monoclinic K2HAsO4·6H2O in Cc by r2SCAN => unit cell volume 1082 Å³, number of formula units Z 4, volume per atom 10.40 Å³
trigonal NbVN2 in P3m1 by PBE => unit cell volume (Z = 1) 48.39 Å³, volume per atom 12.10 Å³
rhombohedral Li2Ca2O3 in R-3m by PBE0 => unit cell volume (hexagonal axes) 239.4 Å³, number of formula units Z 3
trigonal GaAlNP in P3m1 by PBE => unit cell volume 62.88 Å³, number of atoms in the cell 4, volume per atom 15.72 Å³
rhombohedral CaSnTe2 in R-3m by PET-OMat-S (machine-learned potential) => unit cell volume (hexagonal axes) 400.0 Å³, number of atoms in the cell 12, volume per atom 33.33 Å³
cubic HfN in F-43m by PET-MAD-S 1.6 (machine-learned potential) => unit cell volume 117.3 Å³, number of formula units Z 4
orthorhombic FePtPdNi in Pmmm by EAM (force field) => unit cell volume 51.48 Å³, number of atoms in the cell 4
cubic K2SiF6 in Fm-3m by PBE => unit cell volume (36 atoms) 568.3 Å³
zinc-blende GaP by MACE-MPA-0 (machine-learned potential) => unit cell volume 167.1 Å³, number of formula units Z 4
monoclinic ordered Zr0.5Ti0.5O2 in C2/m by PBEsol => unit cell volume (24 atoms) 317.5 Å³
cubic Ag2O in Pn-3m by PET-OMat-S (machine-learned potential) => unit cell volume (Z = 2) 111.4 Å³
hexagonal MgZrPd2 in P63/mmc by PET-OMAD-S (machine-learned potential) => unit cell volume 140.1 Å³, number of atoms in the cell 8
γ′-Ni3Al in Pm-3m by r2SCAN => unit cell volume 43.84 Å³, number of formula units Z 1, volume per atom 10.96 Å³
monoclinic Ti3O5(OH)2 in C2/m by AM05 => unit cell volume (Z = 4) 559.2 Å³
tetragonal MnNi2Ga3 in P4/mmm by r2SCAN (remark: not the ground state) => unit cell volume (6 atoms) 75.67 Å³, volume per atom 12.61 Å³
orthorhombic SrBiO2Cl in Cmcm by r²SCAN+rVV10 => unit cell volume 391.6 Å³, number of atoms in the cell 20
monoclinic Pb2ScOsO6 in C2/m by r²SCAN+rVV10 => unit cell volume (Z = 2) 257.6 Å³, volume per atom 12.88 Å³
rhombohedral Mg2YBiO6 in R3 by r2SCAN => unit cell volume (hexagonal axes, 30 atoms) 365.2 Å³
trigonal PdVAsO6 in P312 by r²SCAN+U => unit cell volume 95.04 Å³, number of formula units Z 1
triclinic H3BOF4 in P-1 by HSE06+D3(BJ) => unit cell volume (18 atoms) 174.8 Å³
monoclinic Li2In4Bi2SeS3 in C2 by HSE06 => unit cell volume (24 atoms) 671.5 Å³
zinc-blende InP by PET-OMat-S (machine-learned potential) => unit cell volume (8 atoms) 211.6 Å³
GePbCSn in R3m by rev-vdW-DF2 => unit cell volume (hexagonal axes) 290.8 Å³, number of atoms in the cell 12
Ce3ThPu2P6 in C2/m by r2SCAN => unit cell volume 608.6 Å³, number of formula units Z 2